First-principles data

## Ag2CuO4P (space group P1)
DD-RSH-CAM with spin-orbit coupling results
calculated E_gap: 2.5 eV

## Ni4PdSe8 (space group C2/m)
HSE06 results
calculated E_gap: 0.0 eV

## V3WCo4Ge4 (space group Pm)
HSE06 results
calculated E_gap: 0.0 eV

## Mo2O4(P2O7) (space group Pnma)
HSE06 results
calculated E_gap: 4.2 eV

## Mg4Sr (space group I4/m)
r2SCAN results
calculated E_gap: 0.0 eV

## Eu2O2(CO3) (space group Cmcm)
HSE06 results
calculated E_gap: 3.3 eV

## CsK3H4 (space group I4/mmm), +2.4% biaxial strain in the (001) plane, other dimensions held
PBEsol results
calculated E_gap: 2.4 eV

## C6H13ClN2 (space group Cmc21), at 3 GPa
r²SCAN+D4 results
calculated E_gap: 5.2 eV

## Mo6ZnSi (space group Pm-3)
HSE06 results
calculated E_gap: 0.0 eV

## AlCrMg14 (space group Amm2)
r2SCAN results
calculated E_gap: 0.0 eV

## tricopper arsenide (Cu3As) (space group Pm-3m)
B3LYP results
calculated E_gap: 2.3 eV

## Bi2DyS6Tl3 (space group C2/m)
HSE06 results
remark: 4f levels left out
calculated E_gap: 1.5 eV

## Fr3I8Mn2 (space group R-3m)
HSE06 results
calculated E_gap: 0.0 eV

## Ge2Rb2S5 (space group C2/c)
HSE06 results
calculated E_gap: 3.6 eV

## CdCuPr (space group P-62m)
r2SCAN results
remark: 4f levels left out
calculated E_gap: 0.0 eV

## CoFe3Mn6Ni2 (space group Cm)
HSE06 results
calculated E_gap: 0.0 eV